Computed values

r2SCAN meta-GGA run on GaYCa₂O (P4/mmm) finished: real part of the dielectric function at 633 nm = 5.8, ε_2 at 633 nm = 17
MACE-MPA-0 (machine-learned potential) run on Zr2CoGe2 (C2/m) finished: incompressibility = 141 GPa
r2SCAN meta-GGA run on W₂PuNaO₈ (I4̄) finished: energy above the convex hull = 0.0 meV atom⁻¹, cohesive energy = 6.24 eV/atom, calculated density = 7.93 g cm⁻³, formation enthalpy with spin-orbit coupling = -2.628 eV/atom
HSE06 hybrid DFT run on cobalt(III) phosphate (Pna2₁) finished: computed lowest direct bandgap = 3.07 eV